Calculated properties

compound & space group & method & result \\
\hline
trigonal Ti₃Hg₃B₄ & P3̄m1 & DFT-r2SCAN & volume of the unit cell 131.9 Å³; number of atoms in the cell 10 \\
orthorhombic Ge₂SSe & Pmm2 & DFT-PBEsol & volume of the unit cell 82.79 Å³; number of formula units Z 1 \\
tetragonal SnFCl & P4/nmm & AM05 & volume of the unit cell (6 atoms) 116.8 Å³; volume per atom 19.46 Å³ \\
tetragonal ScPt₂Zn & I4/mmm & DFT-PBEsol & volume of the unit cell 122.6 Å³; number of formula units Z 2; volume per atom 15.33 Å³ \\
monoclinic Eu₂MoO₆ & C2/c & DFT-r2SCAN & volume of the unit cell 961.9 Å³; number of atoms in the cell 72; volume per atom 13.36 Å³ \\
tetragonal NbRu & P4/nmm & SOGGA11 & volume of the unit cell 64.19 Å³; number of atoms in the cell 4 \\
orthorhombic Ba₃IrIn & Pnma & DFT-r2SCAN & volume of the unit cell (Z = 4) 852.6 Å³ \\
tetragonal WRu & P4/mmm & DFT-PBEsol & volume of the unit cell (2 atoms) 29.08 Å³ \\